Computed values

Task: estimate the HISS result for tetragonal Ba2UCuO6(100) surface (space group No. 87) (5.7 Å film).
Answer: valence band maximum below the vacuum level 6.0 eV

Q: What does HSE06 give for the (11-20) surface of Ga5P2Sb3 (space group R3m) (6.2 Å film)?
A: The valence band maximum below the vacuum level is 5.3 eV.

Task: estimate the r²SCAN result for B-diniobium pentoxide(001) surface (space group No. 15) (outermost layer O, subsurface O, from the bulk band edges).
Answer: valence band maximum below the vacuum level 8.2 eV
As measured, Nb2O5 (phase not stated) has a surface ionisation energy of 7.79 eV.

Task: estimate the HSE06 result for cubic ZnBe3Te4(110) surface (space group No. 215) (outermost layer ZnBeTe2, subsurface Be2Te2, from the bulk band edges).
Answer: valence band maximum below the vacuum level 5.6 eV

Task: estimate the r2SCAN+U result for monoclinic Ba2LaMoO6(31-1) surface (space group No. 12) (outermost layer O, subsurface O and O, from the bulk band edges).
Answer: valence band maximum below the vacuum level 3.9 eV

Q: What does HSE06 give for tetragonal Ag2GaAlTe4(101) surface (space group No. 82) (outermost layer Te, subsurface Al, from the bulk band edges)?
A: The valence band maximum below the vacuum level is 5.6 eV.

Task: estimate the r2SCAN+rVV10 result for Ruddlesden-Popper Ba4Zr3S10(001) surface (space group No. 139) (outermost layer S, subsurface Ba, from the bulk band edges).
Answer: valence band maximum below the vacuum level 4.5 eV

Q: What does r²SCAN give for the (010) surface of Ca2VO4 (space group Pbam) (9.2 Å film)?
A: The valence band maximum below the vacuum level is 3.0 eV.

Q: What does r²SCAN give for monoclinic Ba2Sc2O5(10-1) surface (space group No. 15) (outermost layer ScO, subsurface O, from the bulk band edges)?
A: The valence band maximum below the vacuum level is 5.5 eV.

Task: estimate the HSE06 result for the (001) surface of Na2Te2O5 (space group C2/c) (ending in O over Te, Na, 2 O, O, Te, Na, 2 O, Na, Te, O, 2 O, Na, Te, O and TeO, from the bulk band edges).
Answer: valence band maximum below the vacuum level 5.9 eV

Task: estimate the r²SCAN result for tetragonal Ga2SbP(101) surface (space group No. 122) (outermost layer a half layer of Ga, subsurface Sb, from the bulk band edges).
Answer: valence band maximum below the vacuum level 4.8 eV

Task: estimate the HSE06 result for orthorhombic Rb2MgHF3(100) surface (space group No. 71) (10.1 Å film).
Answer: valence band maximum below the vacuum level 5.3 eV

Task: estimate the r²SCAN result for the (0001) surface of Co3InSnS2 (space group R-3m) (ending in In over S, from the bulk band edges).
Answer: valence band maximum below the vacuum level 4.9 eV

Task: estimate the r2SCAN+rVV10 result for monoclinic Cu(O2)F3(10-2) surface (space group No. 10) (outermost layer a half layer of Cu, subsurface OF, from the bulk band edges).
Answer: valence band maximum below the vacuum level 8.1 eV

Task: estimate the HSE06 result for orthorhombic YAgZrS4(110) surface (space group No. 74) (outermost layer a half layer of Ag, subsurface S, from the bulk band edges).
Answer: valence band maximum below the vacuum level 5.9 eV

Q: What does r²SCAN give for monoclinic MgBeSiO4(010) surface (space group No. 7)?
A: The valence band maximum below the vacuum level is 7.1 eV.